DFT results

At the r2SCAN+rVV10 level, ammonium beryllium borate fluoride in R3, #146 shows a cell volume (hexagonal axes) of 321.8 Å³ and a number of formula units Z of 3. According to SevenNet-0 (machine-learned potential), Mg3Zn2Ag3 in P-62m, #189 has a unit cell volume of 147.6 Å³, a number of atoms in the cell of 8 and a volume per atom of 18.45 Å³. At the DFT (r2SCAN) level, Ca6AuIn2 in P4_2/mnm, #136 shows a unit cell volume of 560.5 Å³ and a number of formula units Z of 2. According to r2SCAN+rVV10, C14H10N2O9Zn in C2/c has a cell volume V of 1418 Å³ and a number of atoms in the cell of 144. According to DFT (r2SCAN), Ag5Au in Cmmm, #65 has a volume of the conventional unit cell (Z = 2) of 207.7 Å³ and a volume per atom of 17.31 Å³. At the r2SCAN+U+rVV10 level, VN2O7 in P-1, #2 shows a volume of the conventional unit cell (60 atoms) of 885.0 Å³. At the r2SCAN+rVV10 level, LiMgInTeO6 in Pna21 shows a cell volume of 455.2 Å³ and a number of atoms in the cell of 40. According to MS0, Pt5Ag3 in R-3m, #166 has a unit cell volume (hexagonal axes) of 366.8 Å³, a number of formula units Z of 3 and a volume per atom of 15.28 Å³. According to revPBE, cubic dimagnesium germanide has a cell volume V (12 atoms) of 273.6 Å³. According to DFT (PBEsol), hcp cobalt metal has a volume of the conventional unit cell (2 atoms) of 20.66 Å³. At the PBE+U level, Ba3Cr2Si4O14 in C2, #5 shows a cell volume V (Z = 2) of 629.7 Å³ and a volume per atom of 13.69 Å³. At the DFT (r2SCAN) level, Li2Mn2GaTe5 in P21 shows a cell volume V (Z = 2) of 613.4 Å³ and a volume per atom of 30.67 Å³.